DFT results

| formula | symmetry | functional | result |
|---|---|---|---|
| trigonal TlSc(SO4)2 | P-3m1, #164 | r²SCAN | conduction-band density-of-states effective mass 2.4 mₑ; effective density of states for electrons at T = 300 K 9.5e+19 per cm³; energy difference between the first and second conduction bands 0.25 eV; effective mass of holes 4.1 mₑ; mh* (DOS) 14 mₑ; NV (300 K) 1.4e+21 per cm³ |
| monoclinic Y4AuSeS2 | P2/m, #10 | r²SCAN | CIE 1976 lightness 71; CIELAB red-green coordinate a* 1; CIELAB b* 8; CIELAB chroma C* 8 |